DFT results

r2SCAN+rVV10 run on C14H20O3 in P-1, No. 2 finished: unit cell volume = 598.7 Å³, number of formula units Z = 2
PBEsol run on ScVB4 (scandium vanadium boride) in P6/mmm, No. 191 finished: unit cell volume = 51.69 Å³, number of atoms in the cell = 6
PBE run on CoNiSi2 (cobalt nickel silicide) in Pmn21, No. 31 finished: unit-cell volume (Z = 2) = 95.68 Å³
r2SCAN+D3(BJ) run on ordered Ga0.75Al0.25Se0.75S0.25 in P3m1, No. 156 finished: unit-cell volume (16 atoms) = 380.4 Å³, volume per atom = 23.78 Å³